Computed values

[PET-OMAD-S (machine-learned potential)] tetragonal In2GaSbAs4 in I-4: volume of the conventional unit cell (Z = 2) = 451.5 Å³
[GFN1-xTB (tight binding)] tetragonal RuO2 in P4_2/mnm: unit cell volume = 63.30 Å³, number of atoms in the cell = 6
[r2SCAN meta-GGA] AlSiO3 in P-31m: unit-cell volume (10 atoms) = 107.4 Å³
[r2SCAN meta-GGA] monoclinic K2AcLaSe4 in P2/m: cell volume = 268.6 Å³, number of atoms in the cell = 8
[r2SCAN meta-GGA] CdGeO3 ilmenite in R-3: volume of the conventional unit cell (hexagonal axes) = 342.5 Å³, number of formula units Z = 6, volume per atom = 11.42 Å³
[r2SCAN meta-GGA] Bi7O5F11 in C2: cell volume V (Z = 2) = 685.4 Å³
[r²SCAN+D4] monoclinic K2InCl5 in C2: unit cell volume (16 atoms) = 543.4 Å³, volume per atom = 33.96 Å³
[r²SCAN+rVV10] monoclinic TaNbAsP in Cm: unit cell volume = 264.6 Å³, number of formula units Z = 4, volume per atom = 16.54 Å³
[r2SCAN meta-GGA] B2 TiRu: conventional cell volume = 28.93 Å³, number of formula units Z = 1, volume per atom = 14.47 Å³
[DFT (PBEsol)] tetragonal Mo7Ag in P4/mmm: unit-cell volume = 124.2 Å³, number of formula units Z = 1
[PBEsol+D3] Al4GaP5 in I-4: conventional cell volume = 407.6 Å³, number of formula units Z = 2
[r2SCAN meta-GGA] ScVMo2C4 in P-3m1: unit-cell volume = 82.40 Å³, number of atoms in the cell = 8